With PBEsol, we obtain for Ca4S3O [Pm-3m, cubic] an energy of formation of -2.24 eV/atom.